Simulation summary

Crystal & Symmetry & Theory & Compression modulus [GPa] \\
\hline
Mg$_{3}$BN$_{3}$ (magnesium boron nitride) & P4/mmm & PET-MAD-S 1.6 (machine-learned potential) & 118 \\
Cu15Si4-type Ge$_{4}$Li$_{15}$ & - & r2SCAN meta-GGA & 29 \\
BaPtBi2 & Cmmm & r2SCAN+rVV10 & 55 \\
Co$_{2}$Mg$_{3}$Tb$_{4}$ & P2/m & r2SCAN meta-GGA & 46 \\